DFT results

## Mg₄PdAgAu₂ (R3̄m, No. 166)
r2SCAN meta-GGA results
minimum Mg–Pd interatomic distance: 2.76 angstrom
minimum Mg–Au interatomic distance: 2.77 angstrom
minimum Mg–Ag interatomic distance: 2.83 angstrom

## Y₁₁Co₄In₉ (Cmmm, No. 65)
r2SCAN meta-GGA results
minimum Y–Co interatomic distance: 2.85 angstrom
minimum Co–In interatomic distance: 2.93 angstrom
minimum Y–In interatomic distance: 3.15 angstrom

## C₁₆H₂₄N₂NiO₁₀S₂ (P1̄, No. 2)
r2SCAN+rVV10 results
minimum H–O interatomic distance: 0.97 angstrom
minimum H–C interatomic distance: 1.08 angstrom
minimum C–O interatomic distance: 1.25 angstrom
minimum N–O interatomic distance: 1.30 angstrom
minimum N–C interatomic distance: 1.36 angstrom
minimum C–S interatomic distance: 1.74 angstrom

## MoNiCu (P-6m2)
r2SCAN meta-GGA results
minimum Ni–Cu interatomic distance: 2.38 angstrom
minimum Mo–Mo interatomic distance: 2.51 angstrom